DFT results

nitrogen in platinum at 800 K by DFT (r2SCAN) → segregation energy at the most favourable site -0.796 eV, misfit volume ΔV 11.075 Å³